First-principles data

HSE06 hybrid DFT predicts that the vacancy–barium complex (V(O)–Ba(Hf)) in monoclinic HfO2 (space group #14) (remark: at or just beyond a band edge in HSE06) has a transition level above valence band (-3/-4) of 5.89 eV and a transition level below conduction band (-3/-4) of -0.20 eV. HSE06 hybrid DFT gives zinc at an interstitial site (Zn(i)) in a-O-Ta (28.6 at.% Ta, balance O) (mean over sites) (remark: this method failed its lab check; a learned potential made the glass) a transition level above valence band (+2/0) of 4.23 eV and a transition level below conduction band (+2/0) of 0.66 eV. DD-RSH-CAM predicts that hydrogen at an interstitial site (H(i)) in monoclinic In3AsP2 (space group #9) has a transition level above valence band (+1/0) of 1.12 eV and a transition level below conduction band (+1/0) of 0.00 eV. r²SCAN with HSE06 band edges predicts that the calcium self-interstitial (Ca(i)) in calcium-ferrite-type CaCo2O4 (remark: further charges may be stable) has a transition level above valence band (+2/+1) of 1.61 eV and a transition level below conduction band (+2/+1) of 1.95 eV. r²SCAN with HSE06 band edges predicts that interstitial H in Bi3InO6 (space group R-3) has a transition level above valence band (+1/-1) of 2.52 eV and a transition level below conduction band (+1/-1) of 0.87 eV. HSE06 hybrid DFT gives the fluorine–carbon complex (F(i)–C(O)) in monoclinic ZrO2 (space group #14) (remark: C_O–F_i(+3) can rearrange into a lower defect; C_O–F_i(+2) can rearrange into a lower defect; C_O–F_i can rearrange into a lower defect) a transition level above valence band (+3/+2) of 2.98 eV and a transition level below conduction band (+3/+2) of 2.23 eV. r²SCAN with HSE06 band edges gives gallium-site silicon (Si(Ga)) in tetragonal Cu2InGaS4 (space group #82) a transition level above valence band (+1/0) of 1.65 eV and a transition level below conduction band (+1/0) of 0.02 eV. r²SCAN with HSE06 band edges predicts that yttrium-site beryllium (Be(Y)) in cubic Y2O3 (space group #206) (site 8a at 0 0 0) has a transition level above valence band (+3/+2) of 0.72 eV, a transition level below conduction band (+3/+2) of 4.93 eV, a transition level above valence band (0/-1) of 1.53 eV and a transition level below conduction band (0/-1) of 4.12 eV. HSE06 hybrid DFT gives S on F's site in BaSb2F12 (space group P-1) (site 2i at 0.24 0.4 0.55) (remark: further charges may be stable) a transition level above valence band (+3/+2) of 2.21 eV, a transition level below conduction band (+3/+2) of 5.17 eV, a transition level above valence band (+2/+1) of 2.29 eV, a transition level below conduction band (+2/+1) of 5.09 eV, a transition level above valence band (+1/0) of 3.80 eV and a transition level below conduction band (+1/0) of 3.59 eV. r2SCAN meta-GGA gives lanthanum-site phosphorus (P(La)) in a-O-La (40 at.% La, balance O) (mean over sites) (remark: the same calculation in HSE06 failed its lab check; a learned potential made the glass) a transition level above valence band (+2/+1) of 3.20 eV, a transition level above valence band (+1/0) of 1.45 eV, a transition level above valence band (0/-1) of 3.13 eV and a transition level above valence band (+2/0) of 2.32 eV. r²SCAN with HSE06 band edges gives Sn on Bi's site in Bi2MgO4 (space group C2/m) a transition level above valence band (+1/-1) of 2.05 eV and a transition level below conduction band (+1/-1) of 1.18 eV. HSE06 hybrid DFT predicts that Nb on Hf's site in 1T-HfS2 (space group P-3m1) has a transition level above valence band (+1/0) of 0.85 eV, a transition level below conduction band (+1/0) of 1.01 eV, a transition level above valence band (0/-1) of 1.48 eV and a transition level below conduction band (0/-1) of 0.38 eV.